1. monoclinic Cu-Zn-Ga compound Cu₆Zn₃Ga₂ [C2/m, monoclinic]: r2SCAN real part ε1 of the complex permittivity for 633 nm light -14, imaginary part of the relative permittivity at 633 nm 20